{"formula": "Bi2SrZn2", "sg": "#164", "xc": "r²SCAN+rVV10", "solar absorptance at zero transmittance [%]": 57, "luminous transmittance T_lum for a 10 nm thin film [%]": 24, "hyperbolic bandwidth [eV]": 0.00, "average interband ε₂ between 800 and 2500 nm": 4.7}
{"formula": "K2AgU2Se6", "sg": "C2/m", "xc": "r²SCAN+rVV10", "electric field gradient (EFG) Vzz at potassium nuclei [×10²¹ V/m²]": -1.49, "(Vxx − Vyy)/Vzz at the K site": 0.42, "unsigned quadrupole coupling constant (QCC) of K [MHz]": 2.17, "highest K NQR frequency [MHz]": 1.11, "electric field gradient (EFG) Vzz at silver nuclei [×10²¹ V/m²]": 2.27, "(Vxx − Vyy)/Vzz at the Ag site": 0.46}
{"formula": "CdMgP4Si2", "sg": "#82", "case": "(001) surface plane, a half-occupied layer of P termination above MgSi, from the bulk band edges", "xc": "HSE", "CBM depth below vacuum [eV]": 4.12}
{"formula": "Bi2MnS4", "sg": "#227", "xc": "r²SCAN+rVV10", "AFM ordering temperature (TN) [K]": 43, "mean-field transition temperature TMF [K]": 54, "Weiss temperature [K]": -143, "spin-wave bandwidth [meV]": 6.3}
{"formula": "C20H30Cl2O2P2Pt", "sg": "#2", "xc": "r²SCAN+rVV10", "number of 5d electrons per platinum atom in filled states": 8.8, "centroid of the occupied Pt 5d PDOS (E_VBM = 0) [eV]": -1.79, "number of 1s electrons per hydrogen atom in filled states": 0.6, "centroid of the occupied H 1s PDOS (E_VBM = 0) [eV]": -4.85, "number of 2p electrons per carbon atom in filled states": 3.0, "centroid of the occupied C 2p PDOS (E_VBM = 0) [eV]": -4.35}
{"formula": "CoMn5S8", "sg": "F-43m", "xc": "r²SCAN", "lightness in the CIE L*a*b* color space": 64, "CIE 1976 a* coordinate": -3, "b* coordinate in CIELAB colour space": 2, "CIELAB chroma C*": 3}
{"formula": "Ac2GeTe", "sg": "R-3m", "xc": "r²SCAN+rVV10", "electric field gradient (EFG) Vzz at tellurium nuclei [×10²¹ V/m²]": -1.01, "(Vxx − Vyy)/Vzz at the Te site": 0.00}
{"formula": "ZrO2(001) (P42/nmc)/AgTaF6(001) (P42/mcm) interface", "xc": "r²SCAN+rVV10 with HSE06 band edges", "barrier height for holes going from the film to the substrate [eV]": 0.10, "barrier height for electrons going from the substrate to the film [eV]": 0.59}
{"formula": "olivine-type Mg2S4Sn", "xc": "r²SCAN", "number of 5s electrons per tin atom in filled states": 1.2, "centroid of the occupied Sn 5s PDOS (E_VBM = 0) [eV]": -8.11, "number of 5p electrons per tin atom in filled states": 2.0, "number of 3p electrons per sulfur atom in filled states": 5.0, "centroid of the occupied S 3p PDOS (E_VBM = 0) [eV]": -1.83}
{"formula": "CuPt2S4", "sg": "#10", "case": "substitutional O on the S site, site 2n at 0.24 0.5 0.78, in the growth that favours it most", "xc": "r²SCAN with HSE06 band edges", "formation energy with the Fermi level at midgap [eV]": 1.40}
{"formula": "BaO9S3", "sg": "#4", "xc": "r²SCAN", "electric field gradient (EFG) Vzz at barium nuclei [×10²¹ V/m²]": -4.82, "(Vxx − Vyy)/Vzz at the Ba site": 0.98, "unsigned quadrupole coupling constant (QCC) of Ba [MHz]": 27.5, "highest Ba NQR frequency [MHz]": 15.8}
{"formula": "InMnNNi2", "sg": "#123", "xc": "GGA-PBEsol", "remark": "doubtful", "net magnetic moment μ [μ_B/atom]": 0.40}
{"formula": "IrZnZr4", "sg": "#97", "xc": "r²SCAN", "atomic volume [Å³/atom]": 19.9}
{"formula": "Al5P3As2", "sg": "R3m", "xc": "r²SCAN", "hole eff. mass (directional harmonic avg.) [m_0]": 0.331}
{"formula": "C15 NbCr2", "sg": "Fd-3m", "case": "(100) surface, ending in half a plane of Cr over Nb", "xc": "r²SCAN", "outward relaxation of surface Cr atoms relative to the slab center [Å]": -0.20}
{"formula": "CrLi5Mn2O8", "sg": "#12", "xc": "r²SCAN+U", "conduction-band density-of-states effective mass [m_0]": 6.2, "NC (300 K) [cm⁻³]": 3.9e+20, "energy separation to the next conduction band of the same spin [eV]": 0.01, "effective mass of a hole (m*h) [m_0]": 12, "mh* (DOS) [m_0]": 11, "300 K effective density of valence-band states NV [cm⁻³]": 9.2e+20}
{"formula": "AlNi7", "sg": "#225", "xc": "r²SCAN", "net magnetic moment μ [μ_B/atom]": 0.50}
{"formula": "C3N6Yb2", "sg": "#167", "xc": "r²SCAN", "net magnetic moment μ [μ_B/atom]": 0.18}
{"formula": "AgAu4La", "sg": "#216", "xc": "r²SCAN", "interband part of Im ε(ω) at a photon energy of 3 eV": 8.2, "interband part of Im ε(ω) at a photon energy of 5 eV": 5.4}
{"formula": "CaZn2(BO3)2", "sg": "P-3", "xc": "r²SCAN and r²SCAN+rVV10", "maximum polar-mode LO frequency ωLO [cm-1]": 1377}
{"formula": "CdS(10-10) (P63mc)/Te(10-10) (P3121) interface", "xc": "r²SCAN+rVV10 with HSE06 band edges", "barrier height for holes going from the film to the substrate [eV]": -1.32, "barrier height for electrons going from the substrate to the film [eV]": 0.46, "experiment": "Te on CdS: Schottky barrier for electrons 1.1 eV"}
{"formula": "SSe3TiZr", "sg": "#6", "xc": "rev-vdW-DF2", "DOS within ~0.4 eV of EF [states/eV per atom]": 0.271}
{"formula": "OsTi", "sg": "#166", "xc": "LDA", "DOS within ~0.4 eV of EF [states/eV per atom]": 0.224}
{"formula": "Nb3PdTa4", "sg": "#123", "xc": "r²SCAN", "DOS at EF with SOC [per eV per atom]": 0.97}